trigonal RbLiIrCl6 (P-31m, No. 162) was studied in DFT-r2SCAN, where its cell volume V equals 461.7 Å³, its number of formula units Z equals 2 and its volume per atom equals 25.65 Å³. Mn2TaAl (Fm-3m) was studied in DFT-r2SCAN, where its conventional cell volume (16 atoms) equals 232.0 Å³. Within PET-MAD-S 1.6 (machine-learned potential), monoclinic SrHfRu4Si4 (C2/m, No. 12) is found to have a unit cell volume (Z = 2) of 326.0 Å³. rhombohedral Ga2PSb (R3m, No. 160) was studied in PET-MAD-S 1.6 (machine-learned potential), where its volume of the unit cell (hexagonal axes) equals 585.8 Å³ and its number of formula units Z equals 6. monoclinic Zr3Ti2N5 (C2/m, No. 12) was studied in DFT-r2SCAN, where its unit cell volume equals 223.0 Å³, its number of formula units Z equals 2 and its volume per atom equals 11.15 Å³. trigonal Ti3TaGa2N2 (P3m1, No. 156) was studied in DFT-HSE06, where its unit cell volume equals 103.9 Å³, its number of atoms in the cell equals 8 and its volume per atom equals 12.99 Å³. Within r²SCAN+U, Ca2SnVO6 (P21/c) is found to have a volume of the unit cell (20 atoms) of 231.8 Å³. Within DFT-r2SCAN, monoclinic Eu6ClF13 (P2_1/m, No. 11) is found to have a unit-cell volume (40 atoms) of 598.0 Å³ and a volume per atom of 14.95 Å³. PbZr2SnO8 (Cmm2) was studied in SevenNet-0+D3(BJ) (machine-learned potential), where its volume of the conventional unit cell (Z = 2) equals 317.9 Å³ and its volume per atom equals 13.25 Å³. Within r²SCAN+rVV10, trigonal NbSnS2Se2 (P-3m1, No. 164) is found to have a cell volume V (6 atoms) of 135.3 Å³. Within r²SCAN+SOC, BaCdCuAs2 (I-4m2) is found to have a cell volume of 236.0 Å³ and a number of formula units Z of 2. KS (P-62m) was studied in DFT-r2SCAN, where its unit cell volume (12 atoms) equals 366.5 Å³. Sr2CrTiO6 (Fm-3m) was studied in r²SCAN+U, where its volume of the conventional unit cell equals 462.0 Å³ and its number of atoms in the cell equals 40. Within DFT-PBEsol, cubic Na3TaS4 (sodium tetrathiotantalate) (P-43m, No. 215) is found to have a volume of the unit cell of 324.0 Å³ and a number of formula units Z of 1. Within DFT-PBEsol, rock-salt GaAs (Fm-3m) is found to have a cell volume (Z = 4) of 149.3 Å³. VFeRuZn (F-43m) was studied in DFT-r2SCAN, where its unit cell volume equals 205.0 Å³ and its number of formula units Z equals 4. Within HSEsol, stannite Cu2ZnSiTe4 (I-42m, No. 121) is found to have a volume of the conventional unit cell (16 atoms) of 415.0 Å³. Mg2Pb3S4Se (R3m) was studied in DFT-HSE06, where its unit cell volume (hexagonal axes) equals 906.1 Å³ and its number of formula units Z equals 3. rhombohedral SrB2H6 (R-3, No. 148) was studied in DFT-r2SCAN, where its unit cell volume (hexagonal axes, Z = 3) equals 248.9 Å³. Within HSE06+D3, LuCl3 (P63/mmc) is found to have a unit cell volume of 241.6 Å³ and a number of formula units Z of 2. Within PET-OMat-S (machine-learned potential), Rh2ZnCoBi8 (I4/mmm) is found to have a unit cell volume of 624.9 Å³ and a number of formula units Z of 2. Within DFT-r2SCAN, 2H-silver cobalt oxide is found to have a unit cell volume of 86.96 Å³, a number of atoms in the cell of 8 and a volume per atom of 10.87 Å³. Within r²SCAN+D3(BJ), trigonal SiSe2 (silicon diselenide) (P-3m1, No. 164) is found to have a cell volume V (Z = 1) of 64.42 Å³. Within PET-OMat-S (machine-learned potential), hexagonal NiCu2Sn2 (P-6m2, No. 187) is found to have a unit cell volume of 83.63 Å³ and a number of atoms in the cell of 5.